Calculated properties

compound	functional	remark	density ρ of the insulating film [g/cm3]	electronic contribution to the insulator's dielectric constant
amorphous Ho0.7Ti0.3O1.2N0.3 on GaN	r2SCAN meta-GGA	a learned potential made the glass	7.245	4.579
MgSiO3/Ge7Sn	r2SCAN meta-GGA	a learned potential made the glass; this method failed its lab check	2.592	2.401